Simulation summary

Cs3(B12H12)I (space group R-3m) was studied in r²SCAN, where its average on-site force constant of Cs equals 22 N/m, its average on-site force constant of B equals 438 N/m, its average on-site force constant of H equals 148 N/m and its average on-site force constant of I equals 38 N/m. triclinic Sc2Si4O11 (space group P-1) was studied in G0W0+BSE, where its electron–hole binding energy of the lowest direct excitonic state equals 1.726 eV, its first bright exciton energy EX equals 6.333 eV and its index of refraction n at a wavelength of 589 nm accounting for electron-hole attraction equals 1.620.